DFT results

| Crystal | Symmetry | System | Theory | Remark | Result |
|---|---|---|---|---|---|
| FeCu2 | Fmmm | biaxially strained by +0.75% in the (001) plane | DFT-r2SCAN | not the ground state | density of states within about 0.4 eV of the Fermi level 0.793 states/eV per atom; largest spin moment on one atom 2.758 μB |
| Ag2AlInSe4 | P21 | 2 + 2 superlattice | DFT-r2SCAN | - | density of states within about 0.4 eV of the Fermi level 0.058 states/eV per atom |
| Nb2RuIrO8 | Imm2 | biaxially strained by +0.5% in the (001) plane | DFT-PBEsol | - | density of states within about 0.4 eV of the Fermi level 0.313 states/eV per atom; spin polarisation near the Fermi level -19.35 %; largest spin moment on one atom 0.536 μB; energy relative to the unstrained cell 0.587 meV/atom; mean in-plane stress, positive in tension 2.002 GPa |
| infinite-layer SrCuO2 | P4/mmm | Sn substituting for Cu, 1 in 8 | DFT (LDA) | - | density of states within about 0.4 eV of the Fermi level 0.123 states/eV per atom |
| rock-salt ZrN | Fm-3m | - | HISS | - | density of states within about 0.4 eV of the Fermi level 0.269 states/eV per atom |
| Ba2SrPd9 | C2/m | neutral interstitial barium (Ba_i), 36 atoms/cell | r2SCAN+SOC | - | density of states within about 0.4 eV of the Fermi level 0.543 states/eV per atom |
| ordered TiSi0.5Ge0.5 | Pmc21 | m/n superlattice, m = 1, n = 1 | SCAN | - | density of states within about 0.4 eV of the Fermi level 0.384 states/eV per atom |
| Mg2PdBi | P4/mmm | neutral palladium-site vacancy (VPd), 32 atoms/cell | optB88-vdW | - | density of states within about 0.4 eV of the Fermi level 0.349 states/eV per atom |